Calculated properties

We ran r2SCAN on Sr2PdZnN in P2_1/m and found that its conventional cell volume (10 atoms) is 225.0 Å³.
When Ag2CuAlSe4 in I-4 is calculated with PET-MAD-S 1.6 (machine-learned potential), the unit-cell volume (16 atoms) is 381.5 Å³.